1. CsLiBaF4 (Cmcm): DFT (r2SCAN) unit cell volume (Z = 4) 475.4 Å³, volume per atom 16.98 Å³
2. Co1 Ni1 Ru1 Si6 (P3m1, #156): MACE-MPA-0 (machine-learned potential) unit cell volume (Z = 1) 124.3 Å³